DFT results

Co2DyGe2 in I4/mmm
functional: r2SCAN meta-GGA
Ge quadrupolar coupling magnitude: 37.4 MHz
maximum germanium nuclear quadrupole resonance (NQR) frequency: 6.23 MHz

Zn2MgSr4 in R-3m
functional: r2SCAN meta-GGA
Zn quadrupolar coupling magnitude: 2.33 MHz
maximum zinc nuclear quadrupole resonance (NQR) frequency: 0.699 MHz

BiEu2CaNa3Sb2 in Amm2
functional: r²SCAN+rVV10
Eu quadrupolar coupling magnitude: 232 MHz
maximum europium nuclear quadrupole resonance (NQR) frequency: 69.4 MHz
main component Vzz of the EFG tensor at Bi: -25.8 ×10²¹ V/m²
EFG asymmetry parameter η at the Bi site: 0.15
Bi quadrupolar coupling magnitude: 263 MHz
maximum bismuth nuclear quadrupole resonance (NQR) frequency: 43.8 MHz

RhNi2Mn in P4/mmm
functional: r2SCAN meta-GGA
Ni quadrupolar coupling magnitude: 3.96 MHz
maximum nickel nuclear quadrupole resonance (NQR) frequency: 1.99 MHz
main component Vzz of the EFG tensor at Rh: -3.30 ×10²¹ V/m²
EFG asymmetry parameter η at the Rh site: 0.00

MgSc2CSb in P4/mmm
functional: r2SCAN meta-GGA
Sb quadrupolar coupling magnitude: 69.2 MHz
maximum antimony nuclear quadrupole resonance (NQR) frequency: 20.8 MHz

SrLiP in P63/mmc
functional: r2SCAN meta-GGA
Sr quadrupolar coupling magnitude: 12.1 MHz
maximum strontium nuclear quadrupole resonance (NQR) frequency: 2.02 MHz
main component Vzz of the EFG tensor at P: 1.36 ×10²¹ V/m²
EFG asymmetry parameter η at the P site: 0.00

Rh5HfCa2Si2 in P4/mbm
functional: r2SCAN meta-GGA
Hf quadrupolar coupling magnitude: 105 MHz
maximum hafnium nuclear quadrupole resonance (NQR) frequency: 22.4 MHz
main component Vzz of the EFG tensor at Si: -0.93 ×10²¹ V/m²
EFG asymmetry parameter η at the Si site: 0.28

Ru2NiScC in P4/mmm
functional: r2SCAN meta-GGA
Ni quadrupolar coupling magnitude: 14.6 MHz
maximum nickel nuclear quadrupole resonance (NQR) frequency: 7.32 MHz
main component Vzz of the EFG tensor at Ru: 7.93 ×10²¹ V/m²
EFG asymmetry parameter η at the Ru site: 0.48
Ru quadrupolar coupling magnitude: 88.3 MHz
maximum ruthenium nuclear quadrupole resonance (NQR) frequency: 25.4 MHz

GaPdHf2 in P4/mmm
functional: r2SCAN meta-GGA
Pd quadrupolar coupling magnitude: 22.1 MHz
maximum palladium nuclear quadrupole resonance (NQR) frequency: 6.63 MHz
main component Vzz of the EFG tensor at Ga: -8.25 ×10²¹ V/m²
EFG asymmetry parameter η at the Ga site: 0.00
Ga quadrupolar coupling magnitude: 34.1 MHz
maximum gallium nuclear quadrupole resonance (NQR) frequency: 17.1 MHz

RbCsGeOS2 in C2/m
functional: r²SCAN+rVV10
Rb quadrupolar coupling magnitude: 12.3 MHz
maximum rubidium nuclear quadrupole resonance (NQR) frequency: 6.23 MHz
main component Vzz of the EFG tensor at Ge: 9.90 ×10²¹ V/m²
EFG asymmetry parameter η at the Ge site: 0.43
Ge quadrupolar coupling magnitude: 46.9 MHz
maximum germanium nuclear quadrupole resonance (NQR) frequency: 7.70 MHz

Pd4Cu4Au in I4/mmm
functional: r2SCAN meta-GGA
Cu quadrupolar coupling magnitude: 6.25 MHz
maximum copper nuclear quadrupole resonance (NQR) frequency: 3.21 MHz

Li2NaCl3 in I4/mmm
functional: r2SCAN meta-GGA
Li quadrupolar coupling magnitude: 0.029 MHz
maximum lithium nuclear quadrupole resonance (NQR) frequency: 0.014 MHz

CuBiS in Pnma
functional: r2SCAN meta-GGA
Cu quadrupolar coupling magnitude: 57.4 MHz
maximum copper nuclear quadrupole resonance (NQR) frequency: 28.8 MHz
main component Vzz of the EFG tensor at S: 8.93 ×10²¹ V/m²
EFG asymmetry parameter η at the S site: 0.13
S quadrupolar coupling magnitude: 15.0 MHz
maximum sulfur nuclear quadrupole resonance (NQR) frequency: 7.52 MHz

C4H7ONICl in P-1
functional: r²SCAN+rVV10
N quadrupolar coupling magnitude: 3.91 MHz
maximum nitrogen nuclear quadrupole resonance (NQR) frequency: 2.99 MHz
main component Vzz of the EFG tensor at I: 183 ×10²¹ V/m²
EFG asymmetry parameter η at the I site: 0.02
I quadrupolar coupling magnitude: 3044 MHz
maximum iodine nuclear quadrupole resonance (NQR) frequency: 913 MHz

HfTiAs2 in P-3m1
functional: r2SCAN meta-GGA
Ti quadrupolar coupling magnitude: 33.7 MHz
maximum titanium nuclear quadrupole resonance (NQR) frequency: 7.21 MHz
main component Vzz of the EFG tensor at As: 2.11 ×10²¹ V/m²
EFG asymmetry parameter η at the As site: 0.00
As quadrupolar coupling magnitude: 15.9 MHz
maximum arsenic nuclear quadrupole resonance (NQR) frequency: 7.93 MHz

CrMnP2 in Pmn21
functional: r2SCAN meta-GGA
Mn quadrupolar coupling magnitude: 21.6 MHz
maximum manganese nuclear quadrupole resonance (NQR) frequency: 5.78 MHz

C16H16CuN2O10 in P-1
functional: r²SCAN+rVV10
Cu quadrupolar coupling magnitude: 87.2 MHz
maximum copper nuclear quadrupole resonance (NQR) frequency: 44.1 MHz

Ru2LaGeN in Cmcm
functional: r2SCAN meta-GGA
Ru quadrupolar coupling magnitude: 66.2 MHz
maximum ruthenium nuclear quadrupole resonance (NQR) frequency: 17.8 MHz
main component Vzz of the EFG tensor at Ge: 2.88 ×10²¹ V/m²
EFG asymmetry parameter η at the Ge site: 0.54
Ge quadrupolar coupling magnitude: 13.6 MHz
maximum germanium nuclear quadrupole resonance (NQR) frequency: 2.22 MHz

AlAgSc in P-62m
functional: r2SCAN meta-GGA
Al quadrupolar coupling magnitude: 4.64 MHz
maximum aluminum nuclear quadrupole resonance (NQR) frequency: 1.24 MHz

HfCuCsTe2Se in P21/m
functional: r²SCAN+rVV10
Cu quadrupolar coupling magnitude: 10.5 MHz
maximum copper nuclear quadrupole resonance (NQR) frequency: 5.28 MHz
main component Vzz of the EFG tensor at Hf: -9.42 ×10²¹ V/m²
EFG asymmetry parameter η at the Hf site: 0.27
Hf quadrupolar coupling magnitude: 768 MHz
maximum hafnium nuclear quadrupole resonance (NQR) frequency: 163 MHz

InPtIrZr in I-4m2
functional: r2SCAN meta-GGA
In quadrupolar coupling magnitude: 80.5 MHz
maximum indium nuclear quadrupole resonance (NQR) frequency: 13.4 MHz

NiMn3Sc2 in C2/m
functional: r2SCAN meta-GGA
Ni quadrupolar coupling magnitude: 7.38 MHz
maximum nickel nuclear quadrupole resonance (NQR) frequency: 4.09 MHz

K4RuN6O12 in R-3
functional: r2SCAN meta-GGA
N quadrupolar coupling magnitude: 4.06 MHz
maximum nitrogen nuclear quadrupole resonance (NQR) frequency: 3.27 MHz

Rb6GeBr8 in R-3
functional: r²SCAN+rVV10
Ge quadrupolar coupling magnitude: 1.34 MHz
maximum germanium nuclear quadrupole resonance (NQR) frequency: 0.223 MHz

Al4Pt5Pd4 in I4/m
functional: r2SCAN meta-GGA
Al quadrupolar coupling magnitude: 4.69 MHz
maximum aluminum nuclear quadrupole resonance (NQR) frequency: 1.37 MHz

CsNbO9S2 in Pnma
functional: r2SCAN meta-GGA
Nb quadrupolar coupling magnitude: 37.8 MHz
maximum niobium nuclear quadrupole resonance (NQR) frequency: 5.96 MHz

GaMnNbC in P-3m1
functional: r2SCAN meta-GGA
Mn quadrupolar coupling magnitude: 7.72 MHz
maximum manganese nuclear quadrupole resonance (NQR) frequency: 2.31 MHz
main component Vzz of the EFG tensor at Ga: -11.8 ×10²¹ V/m²
EFG asymmetry parameter η at the Ga site: 0.00
Ga quadrupolar coupling magnitude: 48.8 MHz
maximum gallium nuclear quadrupole resonance (NQR) frequency: 24.4 MHz

CoFe6Mn in R-3m
functional: r2SCAN meta-GGA
Co quadrupolar coupling magnitude: 1.56 MHz
maximum cobalt nuclear quadrupole resonance (NQR) frequency: 0.335 MHz

TiVAl2 in P4/mmm
functional: r2SCAN meta-GGA
V quadrupolar coupling magnitude: 1.31 MHz
maximum vanadium nuclear quadrupole resonance (NQR) frequency: 0.280 MHz
main component Vzz of the EFG tensor at Al: -2.08 ×10²¹ V/m²
EFG asymmetry parameter η at the Al site: 0.00
Al quadrupolar coupling magnitude: 7.37 MHz
maximum aluminum nuclear quadrupole resonance (NQR) frequency: 2.21 MHz

ClO2SbF6 in P2/c
functional: r²SCAN+rVV10
Cl quadrupolar coupling magnitude: 38.1 MHz
maximum chlorine nuclear quadrupole resonance (NQR) frequency: 19.2 MHz
main component Vzz of the EFG tensor at O: -16.1 ×10²¹ V/m²
EFG asymmetry parameter η at the O site: 0.26
O quadrupolar coupling magnitude: 9.96 MHz
maximum oxygen nuclear quadrupole resonance (NQR) frequency: 2.95 MHz

Sn2AgSb in R-3m
functional: r²SCAN+rVV10
Sb quadrupolar coupling magnitude: 61.0 MHz
maximum antimony nuclear quadrupole resonance (NQR) frequency: 18.3 MHz

C8H12ClN3O in P-1
functional: r²SCAN+rVV10
Cl quadrupolar coupling magnitude: 6.30 MHz
maximum chlorine nuclear quadrupole resonance (NQR) frequency: 3.19 MHz